{"formula": "SrLaAgTeSe2", "sg": "Cmcm, No. 63", "xc": "r²SCAN+rVV10 and r²SCAN", "Fröhlich coupling constant α for electrons": 2.55, "electron polaron binding energy Ep [meV]": 54, "Fröhlich polaron coupling constant for holes": 1.94, "Eb (hole polaron) [meV]": 40, "polaronic hole mass [m₀]": 0.96, "mean energy of the longitudinal polar phonons [meV]": 21}
{"formula": "2H-BaNiO3", "case": "biaxially strained by +2% in the (11-20) plane", "xc": "hybrid DFT (HSE06)", "calculated smallest valence-to-conduction band gap at the same k-point [eV]": 3.246, "energy difference ΔE with respect to the unstrained lattice [meV/atom]": 6.763, "mean in-plane stress (negative in compression) [GPa]": 4.229}
{"formula": "Ti4CdAu", "sg": "Pmmn, No. 59", "xc": "DFT-PBEsol", "calculated electronic band gap [eV]": 0.00}
{"formula": "(001) AsPO4 surface", "sg": "Pnma, No. 62", "case": "top layer 2 O (out of PO2), then As, P (out of PO2) and O, from the bulk band edges", "xc": "hybrid DFT (HSE06)", "surface ionization potential [eV]": 8.44}
{"formula": "LiBaAs", "sg": "P-6m2", "case": "Li vacancy, in the growth that favours it most", "xc": "r²SCAN+rVV10 with HSE06 band edges", "remark": "further charges may be stable", "formation energy in the +3 charge state with the Fermi level at the valence band maximum [eV]": 0.94, "formation energy in the +2 charge state with the Fermi level at the valence band maximum [eV]": 1.17, "formation energy in the +1 charge state with the Fermi level at the valence band maximum [eV]": 1.90, "formation energy in the -1 charge state with the Fermi level at the valence band maximum [eV]": 1.25}
{"formula": "LiMgAsO4", "sg": "Cmcm", "xc": "DFT (r2SCAN)", "E_above_hull [meV/atom]": 8, "cohesion energy [eV atom⁻¹]": 4.68, "volumetric mass density [g/cm³]": 3.84}
{"formula": "HfTiMoNi", "sg": "P4mm, No. 99", "xc": "DFT-PBEsol", "formation energy [eV atom⁻¹]": -0.26}
{"formula": "La2AtBr5", "sg": "Pm, No. 6", "xc": "r²SCAN+rVV10", "dNN(La–Br) [Å]": 3.07, "dNN(La–At) [Å]": 3.38}
{"formula": "YScGa6", "sg": "P4/mmm, No. 123", "xc": "DFT (r2SCAN)", "calculated electronic band gap [eV]": 0.00}
{"formula": "chalcopyrite AgGaSe2", "xc": "DFT (r2SCAN)", "maximum e31,f of a clamped film [C/m2]": 0.29, "largest piezoelectric energy harvesting (PEH) figure of merit [GPa]": 0.9}
{"formula": "MoN2", "sg": "P6_3/mmc, No. 194", "xc": "HSE06 + spin-orbit coupling", "undoped Seebeck coefficient α at 900 K (scattering rate ∝ DOS) [uV/K]": 729}
{"formula": "Cr2Pd6Pt", "sg": "Fmmm, No. 69", "xc": "DFT (r2SCAN)", "density of states at the Fermi level with spin-orbit coupling [per eV per atom]": 1.08}